Q: What does r2SCAN+rVV10 give for orthorhombic SiP<sub>2</sub> (Pnma, orthorhombic) (temperature: 600 K)?
A: The a-axis phonon thermal conductivity κ<sub>ph</sub> is 7.3 W/m·K, the κ<sub>L</sub> along b is 42 W/m·K and the lattice thermal conductivity along [001] is 1.7 W/m·K.

Task: estimate the r2SCAN result for spinel MgRh<sub>2</sub>O<sub>4</sub> (temperature: 300 K).
Answer: lattice thermal conductivity κ<sub>L</sub> 56 W/m·K, k<sub>L</sub> (no isotope scattering) 56 W/m·K, lattice thermal conductivity including grain-boundary scattering (100 nm grains) 20 W/m·K, thermal diffusivity due to phonons 21 mm²/s, C<sub>V</sub> per unit volume 2.72 MJ/(m³ K) and heat-capacity-weighted anharmonic linewidth-to-frequency ratio in percent 0.46